First-principles data

PET-OMat-S (machine-learned potential) gives cubic Pd₇Cu (space group Fm3̄m) a cell volume V (32 atoms) of 477.4 Å³.
r²SCAN+rVV10 predicts that monoclinic Pt₃CuSnGe₃ (space group Pm) has a cell volume V of 135.7 Å³ and a number of formula units Z of 1.
HSE06 gives trigonal Na₃BrCl₂ (space group P3̄m1) a cell volume V (6 atoms) of 143.9 Å³ and a volume per atom of 23.98 Å³.
PBEsol gives Zr4NiPd (space group I422) a cell volume V (Z = 2) of 223.7 Å³.
SevenNet-l3i5+D3(BJ) (machine-learned potential) gives SnSi2O6 (space group C2) a cell volume V of 250.3 Å³ and a number of atoms in the cell of 18.
r2SCAN predicts that rhombohedral Zr₄TiC₅ (space group R3̄m) has a cell volume V (hexagonal axes) of 375.0 Å³ and a number of atoms in the cell of 30.
r²SCAN+U gives Fe2(PO4)Cl (space group C2/c) a cell volume V (64 atoms) of 876.2 Å³ and a volume per atom of 13.69 Å³.
SCAN predicts that tetragonal Pt₂NiGa (space group P4/mmm) has a cell volume V (4 atoms) of 53.28 Å³.
r²SCAN+rVV10 predicts that hexagonal Re₂Se₃Te (space group P6̄m2) has a cell volume V (12 atoms) of 263.5 Å³.
PBEsol predicts that tetragonal HfTiCu₃ (space group P4mm) has a cell volume V of 143.1 Å³ and a number of atoms in the cell of 10.
r2SCAN gives Th2Cu3 (space group Cmcm) a cell volume V of 413.2 Å³ and a number of formula units Z of 4.
r²SCAN+rVV10 predicts that cubic LaPdBi (space group F4̄3m) has a cell volume V (12 atoms) of 326.9 Å³.